{"formula": "Ti2Pt6B", "sg": "Fm-3m", "xc": "TM", "unit cell volume (36 atoms) [Å³]": 522.2, "volume per atom [Å³]": 14.51}
{"formula": "SrZnS2O8", "sg": "P-3, No. 147", "xc": "DFT-HSE06", "unit cell volume (Z = 1) [Å³]": 154.7, "volume per atom [Å³]": 12.89}
{"formula": "VAlO3", "sg": "R-3", "xc": "DFT-PBEsol", "unit cell volume (hexagonal axes, Z = 6) [Å³]": 276.9}
{"formula": "KPrTe2", "sg": "R-3m, No. 166", "xc": "DFT-PBEsol", "unit cell volume (hexagonal axes) [Å³]": 435.9, "number of atoms in the cell": 12}
{"formula": "GeSi9", "sg": "I-4", "xc": "DFT-PBEsol", "unit cell volume [Å³]": 407.5, "number of formula units Z": 2}
{"formula": "TiNbC2", "sg": "P4/mmm, No. 123", "xc": "SevenNet-l3i5 (machine-learned potential)", "unit cell volume [Å³]": 43.60, "number of formula units Z": 1}
{"formula": "HfCoGe", "sg": "Pnma", "xc": "BEEF-vdW", "unit cell volume (Z = 4) [Å³]": 183.4}
{"formula": "ScZrGa6", "sg": "P4/mmm", "xc": "DFT-r2SCAN", "unit cell volume (8 atoms) [Å³]": 135.8}
{"formula": "tungsten carbide", "sg": "P6_3mc, No. 186", "xc": "SCAN", "unit cell volume (8 atoms) [Å³]": 99.86}
{"formula": "Zr12In2BiSb", "sg": "Fm-3, No. 202", "xc": "DFT-PBEsol", "unit cell volume (Z = 4) [Å³]": 1397}
{"formula": "MgScAu2", "sg": "P4/mmm, No. 123", "xc": "PET-MAD-S 1.6 (machine-learned potential)", "unit cell volume [Å³]": 75.04, "number of formula units Z": 1}
{"formula": "NiMn4S5", "sg": "I4/m", "xc": "r²SCAN+rVV10", "unit cell volume [Å³]": 326.8, "number of atoms in the cell": 20}
{"formula": "Cs3OCl", "sg": "P6_3/mmc, No. 194", "xc": "DFT-PBE", "unit cell volume (10 atoms) [Å³]": 388.2}
{"formula": "Ba2AlO3Br", "sg": "P4/nmm, No. 129", "xc": "MACE-MPA-0 (machine-learned potential)", "unit cell volume [Å³]": 280.8, "number of formula units Z": 2, "volume per atom [Å³]": 20.06}
{"formula": "ZnNS3", "sg": "C2/m, No. 12", "xc": "HSE06+D3(BJ)", "unit cell volume (20 atoms) [Å³]": 330.4}
{"formula": "Al4GaAsSb4", "sg": "Cm, No. 8", "xc": "PET-OMAD-S (machine-learned potential)", "unit cell volume (20 atoms) [Å³]": 554.5}
{"formula": "Mg2CdZnO4", "sg": "P4/mmm", "xc": "DFT-PBEsol", "unit cell volume [Å³]": 84.89, "number of formula units Z": 1}
{"formula": "InGaP2", "sg": "R-3m", "xc": "r²SCAN+rVV10", "unit cell volume (hexagonal axes) [Å³]": 548.6, "number of atoms in the cell": 24}
{"formula": "Zr2Co5ZnB2", "sg": "P4/mbm, No. 127", "xc": "DFT-r2SCAN", "unit cell volume [Å³]": 229.8, "number of atoms in the cell": 20}
{"formula": "YGaAl2N4", "sg": "Cm, No. 8", "xc": "LAK", "unit cell volume [Å³]": 204.0, "number of formula units Z": 2}
{"formula": "Sc3Ni2Zn", "sg": "P4/mmm, No. 123", "xc": "DFT-r2SCAN", "unit cell volume [Å³]": 99.11, "number of formula units Z": 1}
{"formula": "zinc-blende gallium bismuthide", "xc": "DFT-PBE", "unit cell volume [Å³]": 271.3, "number of formula units Z": 4}
{"formula": "scacchite (MnCl2)", "sg": "R-3m", "xc": "rVV10", "remark": "not the ground state", "unit cell volume (hexagonal axes, Z = 3) [Å³]": 205.7, "volume per atom [Å³]": 22.85}
{"formula": "TiNi6Ga", "sg": "P4/mmm, No. 123", "xc": "DFT-r2SCAN", "unit cell volume [Å³]": 89.52, "number of formula units Z": 1}